First-principles data

crystal; space group; functional; total spin moment [μB per formula unit]
TiMoGe; Pnma; r²SCAN; 0.00
Li2MgCdHfO5; C2; r²SCAN; 0.00
RbLu2ScO5; C2/m; r²SCAN+rVV10; 0.00
Sc2Co; I4/mcm; AM05; 0.00